At the HSE06 hybrid DFT level, Sc2AlN3 in #71 shows a longest Al–X distance (X = first-shell neighbor) of 2.216 angstrom.